First-principles data

NbMo3Se6Te2 (P1), Cl_Se (site 1 of 6), 1 out of 12 by r²SCAN+D3(BJ) => substitution energy 0.45 eV
LaVOSe2 (C2/m), Sn_V (12-fold site), 1 out of 6 by DFT-r2SCAN (remark: doubtful) => substitution energy 2.25 eV
ordered In0.375Ga0.5Al0.125Sb (Pm), Ge_Sb (site 1 of 8), 1 out of 16 by DFT-HSE06 (remark: doubtful: it includes the strain energy of another functional's geometry) => substitution energy 0.99 eV
C (R-3m), Si_C (site 1 of 2), 1 out of 64 by DFT-HSE06 (remark: doubtful: it includes the strain energy of another functional's geometry) => substitution energy 4.31 eV